Simulation summary

formula; symmetry; system; method; remark; result
4H-SiC; -; Be substitutional on Si neighboring a Sc substitutional on Si (Be(Si)–Sc(Si)); DFT-r2SCAN; Be_Si–Sc_Si can rearrange into a lower defect; lowest energy found at a separation of 4.36 Å relative to the nearest-neighbor pair (charge state -3) -0.25 eV
tetragonal Fe₈Al; I4/mmm, No. 139; -; DFT-r2SCAN; -; lowest optical-branch frequency at the BZ center (negative for an imaginary mode) 109.9 cm-1
ScBC; Cmcm; -; DFT-r2SCAN; -; formation enthalpy -0.62 eV/atom
tetragonal SrCaZnN₂; I4mm, No. 107; -; DFT-r2SCAN; -; "root-mean-square displacement of nitrogen along the c axis at 298 K 0.082 Å; N RMS displacement ⊥ c at 298 K 0.102 Å"
C2/m CuAl(001) on Cmcm NiB(111); -; -; r²SCAN+rVV10; -; "W_sep 2.83 J/m^2; minimum interfacial distance 2.11 Å; contact potential difference Φ(CuAl) − Φ(NiB) -1.38 eV"
tetragonal NiAl₂O₄; I4₁/amd, No. 141; -; PBEsol+U; -; "D(E) averaged from about 0.4 eV below to about 0.4 eV above EF 0.427 states/eV per atom; degree of spin polarisation around EF -100 %; maximum local spin moment 1.685 μB"
Ag5F7; P-1; -; DFT-r2SCAN; -; volume per atom 14.4 Å^3/atom
orthorhombic ScPdZn (130); Cmcm, No. 63; Pd termination above Sc; DFT-r2SCAN; -; vacuum work function 3.77 eV
orthorhombic SrAu₂SiSe₄; I222, No. 23; -; DFT-HSE06; -; "calculated direct band gap 1.73 eV; calculated Eg (with SOC) 1.30 eV; calculated smallest direct gap including spin–orbit coupling (SOC) 1.69 eV"
monoclinic PtSnS₄; P2/m, No. 10; -; r²SCAN with spin–orbit coupling; The undoped crystal's own electrons and holes change the coefficient by 10 μV/K or more up to 10¹⁸ per cm³ at 900 K, and the second set's often at heavier doping and lower temperature too. Those values hang on the gap, and on giving electrons and holes the same relaxation time. r2SCAN usually makes a gap too narrow. HSE06 gives these bands a gap of 1.82 eV; "undoped Seebeck coefficient at 600 K in the density-of-states scattering model -221 μV/K; undoped Seebeck coefficient at 900 K in the density-of-states scattering model -94 μV/K"
monoclinic Ce₆Ru₂Pb; C2/m, No. 12; -; DFT-r2SCAN; -; volume per atom 26.0 Å^3/atom
orthorhombic MgTiCu₄; Cmmm, No. 65; -; DFT-PBEsol; -; volume per atom 13.1 Å^3/atom
monoclinic Ni₈Pt₂Zn; C2/m, No. 12; -; DFT-r2SCAN; -; "μ_Pt 0.30 μB; μ_Zn -0.04 μB"
orthorhombic Au₃NbSe₂Te₂; Cmm2, No. 35; -; vdW-DF3-opt1; -; calculated smallest direct gap 1.113 eV
monoclinic C₁₆H₁₃ClOS; Cc, No. 9; -; r²SCAN+rVV10 shifted to the HSE06 gap; -; "zero-frequency electronic refractive index 1.97; high-frequency relative permittivity 3.87; index of refraction at 589 nm 2.18; birefringence in the long-wavelength limit 0.744; 589 nm birefringence 1.161; energy at which direct absorption first reaches 1 per micrometre 2.72 eV"
tetragonal WCo₄; I4/m, No. 87; -; DFT-r2SCAN; -; formation enthalpy 0.11 eV/atom
monoclinic RbTi₅Se₈; C2/m, No. 12; -; DFT-r2SCAN; -; "volume scaling exponent of the magnetic moment 1.40; K 50.0 GPa"
orthorhombic Zr₃NiS; Pnma, No. 62; -; DFT-r2SCAN; -; ρλ along the worst axis 52.1 ×10⁻¹⁶ Ω m²
trigonal Nb₁₀Ge₆P; P-31m, No. 162; -; DFT-r2SCAN; -; "imaginary part of the dielectric constant due to interband transitions at 0.5 eV 80; imaginary part of the dielectric constant due to interband transitions at 0.75 eV 62; imaginary part of the dielectric constant due to interband transitions at 1 eV 47; imaginary part of the dielectric constant due to interband transitions at 1.25 eV 36; imaginary part of the dielectric constant due to interband transitions at 1.5 eV 34; imaginary part of the dielectric constant due to interband transitions at 2 eV 21"
tetragonal SrNi₂Sb₂ (101); I4/mmm, No. 139; Sb termination above Ni; DFT-r2SCAN; -; vacuum work function 4.50 eV
orthorhombic Li₁₃Cd₃; Amm2, No. 38; -; DFT-r2SCAN; -; volume per atom 19.0 Å^3/atom
monoclinic RbZn(HSeO₃)₂Br; P2/c, No. 13; -; DFT-r2SCAN; -; "formation energy relative to the convex hull 0.0 meV/atom; cohesive energy 3.52 eV/atom; mass per unit volume 3.81 g/cm3"
6H SiC(0001)B on R-3m B6P(0001); -; -; r²SCAN+rVV10 with HSE06 band edges; -; "hole barrier from SiC into B₆P -0.06 eV; electron barrier from B₆P into SiC -0.35 eV"
In2AlN3; Cmc21; N on Al's site; r²SCAN with HSE06 band edges; further charges may be stable; "(+2/+1) CTL above the VBM 0.88 eV; (+2/+1) CTL below the CBM 1.18 eV"